Compound & Symmetry & Case & Method & Remark & Result \\
\hline
CuSi2O5 & Cmc21 & - & r²SCAN+rVV10 & the magnetic order is undecided & lead of parallel spins over the best other order 0.0 meV per magnetic atom \\
TeI$_{2}$ & No. 12 & - & r²SCAN+rVV10 & - & volume 39 Å³/atom \\
WTeBr4 & Cc & - & r²SCAN+rVV10 & - & net moment 0.0 μB/atom \\
post-perovskite NaZnF$_{3}$ & No. 63 & - & DFT (r2SCAN) & - & density 4.28 g/cm³; energy above competing phases 13 meV/atom; cohesive energy 3.79 eV/atom \\
Li$_{3}$GaAs$_{2}$ & No. 122 & - & hybrid DFT (HSE06) & - & calculated band gap 1.8 eV \\
EuCaBi & No. 139 & - & SevenNet-0 (machine-learned potential) & - & shear modulus (Hill average) 9.09 GPa; Young's modulus (Hill average) 24.27 GPa; elastic constant C11 28.92 GPa; elastic constant C12 18.75 GPa; elastic constant C13 20.39 GPa; elastic constant C33 54.78 GPa \\
B3 AlP & - & +2.4% shear deformation between [110] and [001] & GFN1-xTB (tight binding) & - & energy relative to the unstrained cell 1.865 meV/atom; shear stress 1.166 GPa \\
Ge$_{23}$Si$_{4}$ & No. 227 & - & r²SCAN+rVV10 & without LO-TO splitting & top optical phonon 401 cm-1 \\
Li$_{16}$Sr$_{6}$AgSi$_{6}$ & No. 225 & - & DFT (r2SCAN) & - & density 2.49 g/cm³; energy above competing phases -2 meV/atom; cohesive energy 2.62 eV/atom; states at Fermi level 0.11 per eV per atom \\
nickeline (NiAs) & P63/mmc & +1.5% uniaxial strain along [0001] & CHGNet 0.3.0 (machine-learned potential) & without LO-TO splitting & top optical phonon 217 cm-1 \\
Ti$_{2}$O$_{4}$·3H$_{2}$O & No. 5 & - & r²SCAN+rVV10 & - & density 2.89 g/cm³; energy above competing phases 30 meV/atom; cohesive energy 4.88 eV/atom \\
Sn4S4Te3Se & P3m1 & sheet, 1 layer & PET-MAD-S 1.6+D3(BJ) (machine-learned potential) & - & cleavage energy 0.3 J/m2 \\